First-principles data

1. orthorhombic Ba₂FeF₆ (Cmce): r2SCAN+U Pugh's ductility index (B/G) 2.82, longitudinal elastic wave velocity (vl) 4.39 km s⁻¹, S-wave velocity VS 2.15 km s⁻¹, Debye velocity 2.42 km s⁻¹, Debye temperature 274 K, minimum lattice thermal conductivity 0.70 W/m-K
2. tetragonal RhIr₂Pt (P4mm), 193Ir Mössbauer spectrum: r2SCAN meta-GGA mean isomer shift δ with respect to metallic iridium 0.12 mm/s
3. Sr2AuZn4Ge3 (C222), Ca substituting for Sr, 1 in 6: r2SCAN meta-GGA a 6.039 Å, b-axis length 6.087 Å, lattice parameter c 10.86 Å, mean distance between the dopant and its 16 nearest neighbours 3.350 Å, relative change in mean atomic volume -0.967 %
4. Be2Br3I (P1): DFT-LDA mean atomic volume 27 Å³/atom
5. monoclinic ScSbS₃ (C2/m): r2SCAN+rVV10 formation energy from the elements -1.2 eV/atom
6. monoclinic Y₅ScN₆ (C2/m): GW (G0W0@r2SCAN) calculated minimum direct energy gap 1.64 eV, QP renormalization factor Z_VBM 0.74, QP weight at the CBM 0.79, calculated band gap with SOC 1.12 eV, calculated SOC-corrected minimum direct gap 1.61 eV
7. rhombohedral Cs₃VBr₆ (R-3c): r2SCAN+U+rVV10 E above hull 40 meV per atom, mass per unit volume 3.84 g/cm³
8. cubic BaPt₄Bi₁₂ (Im-3): r2SCAN+rVV10 average QTAIM charge of Ba 1.26 e, average QTAIM charge of Pt -0.90 e, average QTAIM charge of Bi 0.19 e
9. orthorhombic ZnGaAlO₄ (Imma): HSE06 hybrid DFT electronic contribution to the dielectric constant 3.39, refractive index n 1.84, birefringence 0.031, sub-bandgap reflectance 0.088, αe 7.31 Å³ per formula unit
10. triclinic CuV₂O₆ (copper(II) metavanadate) (P-1), under uniaxial strain of -1% in the [001] direction: HSE06 hybrid DFT mean atomic volume 13 Å³/atom
11. tetragonal NaPbAcCl₆ (P4₂nm): r2SCAN+rVV10 per-atom electron population of the occupied Cl(3p) states 5.5, DOS-weighted average of E − E_VBM over occupied Cl 3p states -1.51 eV
12. interface between a-Sm₀.₆Ti₀.₄O₁.₇ and GaN: dielectric-dependent PBE0 (remark: a learned potential made the glass; 4f levels left out) calculated forbidden gap width of the dielectric 5.288 eV